Computed values

Q: What does PET-OMat-S (machine-learned potential) give for Mo4NbV in P-3m1, trigonal?
A: The unit cell volume is 94.55 Å³, the number of formula units Z is 1 and the volume per atom is 15.76 Å³.